P-4m2 AlGaAs2(100) [zincblende (110)] on F-43m GaP(110) by r2SCAN+rVV10 (remark: not checked against measurements) → valence-band edge of the film above that of the substrate 0.28 eV, conduction-band edge of the film above that of the substrate -0.13 eV
cubic BP(111)B/cubic CaF<sub>2</sub>(111) heterointerface by r2SCAN+rVV10 with HSE06 band edges → valence-band edge of the film above that of the substrate 5.67 eV, conduction-band edge of the film above that of the substrate -1.88 eV
monoclinic La<sub>2</sub>Si<sub>2</sub>O<sub>7</sub>(001)/tetragonal AlInP<sub>2</sub>(001) [zincblende (100)] heterointerface, lattice match 3 by r2SCAN+rVV10 with HSE06 band edges → valence-band edge of the film above that of the substrate -2.51 eV, conduction-band edge of the film above that of the substrate 2.25 eV
P42/nmc ZrO2(001) on Pcca BiGaO3(100), fit 2 by r2SCAN+rVV10 with HSE06 band edges → valence-band edge of the film above that of the substrate -0.693 eV, conduction-band edge of the film above that of the substrate 2.06 eV
zinc-blende ZnTe(110)/cubic SrO(100) heterointerface by r2SCAN+rVV10 with HSE06 band edges → valence-band edge of the film above that of the substrate 1.09 eV, conduction-band edge of the film above that of the substrate -1.65 eV
tetragonal CdSiAs<sub>2</sub>(110)/tetragonal InGaP<sub>2</sub>(112) [zincblende (110)] heterointerface, lattice match 3 by r2SCAN+rVV10 with HSE06 band edges (remark: not checked against measurements) → valence-band edge of the film above that of the substrate 0.20 eV, conduction-band edge of the film above that of the substrate -0.13 eV
α-GaGeTe(0001)/orthorhombic BaTiO<sub>3</sub>(100) heterointerface by r2SCAN+rVV10 with HSE06 band edges → valence-band edge of the film above that of the substrate 2.73 eV, conduction-band edge of the film above that of the substrate 0.02 eV
C2221 BaNb2O6(010) on I41/amd TiO2(101) by r2SCAN+rVV10 with HSE06 band edges → valence-band edge of the film above that of the substrate -0.342 eV, conduction-band edge of the film above that of the substrate 0.407 eV
cubic SrTiO<sub>3</sub>(100)/orthorhombic PbBi<sub>2</sub>S<sub>4</sub>(001) heterointerface by r2SCAN+rVV10 with HSE06 band edges → valence-band edge of the film above that of the substrate -1.27 eV, conduction-band edge of the film above that of the substrate 0.782 eV
cubic ScF<sub>3</sub>(100)/orthorhombic FeP<sub>2</sub>(101) heterointerface by r2SCAN+rVV10 with HSE06 band edges → valence-band edge of the film above that of the substrate -6.05 eV, conduction-band edge of the film above that of the substrate 1.13 eV
zinc-blende ZnTe(111)B/rhombohedral Ga<sub>2</sub>O<sub>3</sub>(0001) heterointerface by r2SCAN+rVV10 with HSE06 band edges → valence-band edge of the film above that of the substrate 2.26 eV, conduction-band edge of the film above that of the substrate -0.34 eV
cubic ZnS(110)/rhombohedral RbDyS<sub>2</sub>(10-11) heterointerface by r2SCAN+rVV10 with HSE06 band edges (remark: 4f levels left out) → valence-band edge of the film above that of the substrate 0.10 eV, conduction-band edge of the film above that of the substrate 0.36 eV
Pnma SrZrO3(010) on Fd-3m MgRh2O4(100) by r2SCAN+rVV10 with HSE06 band edges → valence-band edge of the film above that of the substrate -1.07 eV, conduction-band edge of the film above that of the substrate 1.12 eV
Pnma CsPbBr3(010) on Pm-3m BaSnO3(100) by r2SCAN+rVV10 with HSE06 band edges → valence-band edge of the film above that of the substrate 2.68 eV, conduction-band edge of the film above that of the substrate 1.77 eV
tetragonal AgAlSe<sub>2</sub>(103)/rhombohedral MoS<sub>2</sub>(0001) heterointerface by r2SCAN+rVV10 with HSE06 band edges → valence-band edge of the film above that of the substrate -0.44 eV, conduction-band edge of the film above that of the substrate 0.47 eV
rhombohedral SnSb<sub>2</sub>Te<sub>4</sub>(0001)/orthorhombic Ca<sub>2</sub>Ge(100) heterointerface by r2SCAN+rVV10 with HSE06 band edges → valence-band edge of the film above that of the substrate -0.236 eV, conduction-band edge of the film above that of the substrate -0.713 eV
enargite-type Cu<sub>3</sub>PSe<sub>4</sub>(110)/hexagonal ZnO(10-10) heterointerface by r2SCAN+rVV10 with HSE06 band edges → valence-band edge of the film above that of the substrate 2.02 eV, conduction-band edge of the film above that of the substrate 0.566 eV
P4/mbm KAlF4(001) on Pcca BiGaO3(100) by r2SCAN+rVV10 with HSE06 band edges → valence-band edge of the film above that of the substrate -2.99 eV, conduction-band edge of the film above that of the substrate 3.77 eV
R-3m Ba3P2O8(01-15) on I-4 ZnAl2Se4(100) by r2SCAN+rVV10 with HSE06 band edges → valence-band edge of the film above that of the substrate 0.26 eV, conduction-band edge of the film above that of the substrate 4.09 eV
perovskite NdScO<sub>3</sub>(101)/P-AuBr(001) heterointerface by r2SCAN+rVV10 with HSE06 band edges (remark: 4f levels left out) → valence-band edge of the film above that of the substrate -0.939 eV, conduction-band edge of the film above that of the substrate 2.68 eV
I-42d CuAlTe2(001) on P-4m2 AlInAs2(001) [zincblende (100)], fit 4 by r2SCAN+rVV10 with HSE06 band edges (remark: not checked against measurements) → valence-band edge of the film above that of the substrate 0.46 eV, conduction-band edge of the film above that of the substrate 1.17 eV
trigonal HfS<sub>2</sub>(0001)/tetragonal PtS(110) heterointerface, lattice match 2 by r2SCAN+rVV10 with HSE06 band edges → valence-band edge of the film above that of the substrate -1.32 eV, conduction-band edge of the film above that of the substrate -1.04 eV
trigonal SrMg<sub>2</sub>N<sub>2</sub>(0001)/trigonal CaMg<sub>2</sub>N<sub>2</sub>(0001) heterointerface by r2SCAN+rVV10 with HSE06 band edges → valence-band edge of the film above that of the substrate -0.0950 eV, conduction-band edge of the film above that of the substrate -0.456 eV
C2/c SnNb2O6(100) on P42/mnm SnO2(101) by r2SCAN+rVV10 with HSE06 band edges → valence-band edge of the film above that of the substrate 3.09 eV, conduction-band edge of the film above that of the substrate 2.72 eV